{"compound": "MnPd7", "space_group": "Cmmm", "system": "(010) surface, ending in 2 Pd over 2 Pd and MnPd and, on the other side, ending in 2 Pd over MnPd", "method": "r2SCAN", "mean surface energy [J/m²]": 1.77, "mean tensile surface stress averaged over directions [N/m]": 1.3}
{"compound": "HfTaSn", "space_group": "I4/mmm", "system": "(101) surface, ending in half a plane of Sn over Ta and, on the other side, ending in half a plane of Sn over Hf", "method": "r2SCAN", "mean surface energy [J/m²]": 2.20, "mean tensile surface stress averaged over directions [N/m]": 2.1}
{"compound": "(0 0 1) Al1 Ge1 Pd5 surface", "space_group": "P4/mmm, No. 123", "system": "Ge termination above 2 Pd and, on the other side, 2 Pd termination above PdAl", "method": "r2SCAN", "mean surface energy [J/m²]": 1.73, "mean tensile surface stress averaged over directions [N/m]": 1.3}
{"compound": "(0001) Ni3 S2 Tl2 surface", "space_group": "R-3m, No. 166", "system": "Tl termination above S and, on the other side, S termination above Ni3Tl", "method": "r2SCAN", "mean surface energy [J/m²]": 0.35, "mean tensile surface stress averaged over directions [N/m]": 1.3}
{"compound": "BiPd2O4", "space_group": "P-1", "system": "(001) surface, ending in Pd over BiO and, on the other side, ending in BiO over O", "method": "r2SCAN", "mean surface energy [J/m²]": 1.16, "mean tensile surface stress averaged over directions [N/m]": 1.3}
{"compound": "(1 0 0) Al20 Ce1 Cr2 surface", "space_group": "Fd-3m, No. 227", "system": "4 Al termination above Al and, on the other side, 2 Al termination above CeAl4", "method": "r2SCAN", "mean surface energy [J/m²]": 1.18, "mean tensile surface stress averaged over directions [N/m]": 2.3}
{"compound": "(1 0 1) N4 O1 Ti8 surface", "space_group": "P-4m2, No. 115", "system": "Ti2ON termination above Ti2N2 and, on the other side, 2 Ti termination above Ti2N", "method": "r2SCAN", "mean surface energy [J/m²]": 2.29, "mean tensile surface stress averaged over directions [N/m]": 1.6}
{"compound": "Ba2Pd5In4", "space_group": "Fmmm", "system": "(111) surface, ending in Pd over Ba and, on the other side, ending in Ba over In", "method": "r2SCAN", "mean surface energy [J/m²]": 0.81, "mean tensile surface stress averaged over directions [N/m]": 0.8}
{"compound": "(0001) shandite Co3Sn2S2 surface", "system": "Sn termination above S and, on the other side, S termination above Co3Sn", "method": "r2SCAN", "mean surface energy [J/m²]": 0.70, "mean tensile surface stress averaged over directions [N/m]": 1.6}
{"compound": "(1 1 0) Al16 Ru7 Ti6 surface", "space_group": "Fm-3m, No. 225", "system": "2 Al termination above 2 Ti, 2 Al and 4 Ru and, on the other side, Ti2Ru3Al8 termination above 2 Al", "method": "r2SCAN", "mean surface energy [J/m²]": 1.91, "mean tensile surface stress averaged over directions [N/m]": 1.8}
{"compound": "(0 0 1) Al1 Hf3 N1 surface", "space_group": "Cmcm, No. 63", "system": "HfAl termination above Hf and, on the other side, Hf termination above N", "method": "r2SCAN", "mean surface energy [J/m²]": 2.11, "mean tensile surface stress averaged over directions [N/m]": 3.2}
{"compound": "(1 0 0) As4 Hf2 Pd4 Ti1 surface", "space_group": "Pm, No. 6", "system": "half a plane of Ti termination above Pd", "method": "r2SCAN", "mean surface energy [J/m²]": 1.06, "mean tensile surface stress averaged over directions [N/m]": -0.6}
{"compound": "(1 1 2) Ge1 La1 Pt1 surface", "space_group": "I41md, No. 109", "system": "Pt termination above La and, on the other side, Ge termination above La", "method": "r2SCAN", "mean surface energy [J/m²]": 1.01, "mean tensile surface stress averaged over directions [N/m]": 1.0}
{"compound": "La3Se4", "space_group": "I-43d", "system": "(211) surface, ending in half a plane of Se over Se and La", "method": "r2SCAN+rVV10", "mean surface energy [J/m²]": 0.84, "mean tensile surface stress averaged over directions [N/m]": 0.8}
{"compound": "Sm-123 (Sm123)", "system": "(0 0 1) facet, Ba termination above O and, on the other side, Cu termination above 2 O", "method": "r2SCAN", "mean surface energy [J/m²]": 0.80, "mean tensile surface stress averaged over directions [N/m]": 1.7}
{"compound": "(0 0 1) As1 Cu3 S1 Se3 surface", "space_group": "Cm, No. 8", "system": "half a plane of Cu termination above 2 Se and, on the other side, half a plane of Cu termination above SeS", "method": "r2SCAN", "mean surface energy [J/m²]": 0.43, "mean tensile surface stress averaged over directions [N/m]": 0.1}